Computed values

| crystal | symmetry | lab value | method | bulk modulus [GPa] |
|---|---|---|---|---|
| Sc2PbSnO6 | R-3 | - | PET-MAD-S 1.6 (machine-learned potential) | 134 |
| TiSi2C3 | Imm2 | - | PBEsol | 200 |
| chalcopyrite AgGaS2 | - | bulk modulus 66.8 GPa | r2SCAN | 68 |
| wolframite-type GaTaO4 | - | - | MACE-MPA-0 (machine-learned potential) | 185 |
| ordered ZrIn0.5Al0.5 | P4/mmm | - | r2SCAN | 104 |
| Be2SnGePAs3 | P1 | - | PET-OMat-S (machine-learned potential) | 66 |
| PdAuAl4 | P4/mmm | - | r2SCAN | 118 |
| Sr4SnS5 | I4 | - | r2SCAN+rVV10 | 52 |
| Ca3PdGa3Si2 | P-62m | - | r2SCAN | 70 |
| Pr4B4O11F2 | C2/c | - | r2SCAN | 149 |
| Ag5Au6Ge | Immm | - | r2SCAN | 122 |
| MgCd2Te3 | Imm2 | - | r2SCAN+rVV10 | 41 |
| Sr3Cr2Si3O12 | Ia-3d | - | r2SCAN+U | 155 |
| Ti5Ga3 | P63/mcm | - | r2SCAN | 126 |
| alpha-Bi | - | bulk modulus 31.3 GPa (cast) | BLYP, Reuss's bound, as under hydrostatic pressure | 8 |
| CaYTeSe | R3m | - | r2SCAN+rVV10 | 60 |
| Y4AlGaN6 | C2/m | - | PET-OMat-S (machine-learned potential) | 159 |
| Sc2RhGe | P21/m | - | r2SCAN | 102 |
| NiTi2O5 | Cmcm | - | r2SCAN+U | 185 |
| HfRhPtZn | I-4m2 | - | PET-OMat-S (machine-learned potential) | 183 |
| chalcopyrite CdGeAs2 | - | bulk modulus 69.7 GPa | MACE-MPA-0 (machine-learned potential) | 54 |
| wadeite (K2ZrSi3O9) | - | - | r2SCAN+rVV10 | 73 |
| ScHfPt2SnBi | P-4m2 | - | r2SCAN | 127 |
| Sn6Te5Se | C2/m | - | r2SCAN+rVV10 | 48 |